We ran Stillinger-Weber (force field) on CdHg₃Se₄ [R3m, No. 160] and found that its polycrystalline shear modulus in the Voigt-Reuss-Hill approximation is 21.52 GPa, its Young's modulus (Voigt–Reuss–Hill average) is 56.74 GPa, its C11 is 83.57 GPa, its C12 is 37.70 GPa, its C13 is 35.00 GPa and its C33 is 86.34 GPa.
We ran SevenNet-0 (machine-learned potential) on BiCaO₆SbSr [R3, No. 146] and found that its polycrystalline shear modulus in the Voigt-Reuss-Hill approximation is 50.72 GPa, its Young's modulus (Voigt–Reuss–Hill average) is 133.0 GPa, its C11 is 200.6 GPa, its C12 is 92.12 GPa, its C13 is 80.09 GPa and its C33 is 158.1 GPa.
When BaCuO₃Sr [Pmmm, No. 47] (m/n superlattice, m = 1, n = 1) is calculated with MACE-MPA-0 (machine-learned potential), the polycrystalline shear modulus in the Voigt-Reuss-Hill approximation is 45.95 GPa, the Young's modulus (Voigt–Reuss–Hill average) is 117.5 GPa, the VRH Poisson's ratio is 0.279, the longitudinal acoustic velocity (polycrystalline average) is 5.124 km/s, the polycrystalline shear wave velocity is 2.839 km/s and the elastic Debye temperature θD is 371.1 K.
We ran PET-OMat-S (machine-learned potential) on Ga₂InP₃Y₆ [C2/m, No. 12] and found that its polycrystalline shear modulus in the Voigt-Reuss-Hill approximation is 38.35 GPa, its Young's modulus (Voigt–Reuss–Hill average) is 95.34 GPa, its highest Gamma-point phonon wavenumber of the calculated cell is 310.2 cm⁻¹, its mixing energy relative to Y₂InP and Y₂GaP in the R-3m structure is 9.885 meV atom⁻¹, its VRH Poisson's ratio is 0.243 and its longitudinal acoustic velocity (polycrystalline average) is 4.819 km/s.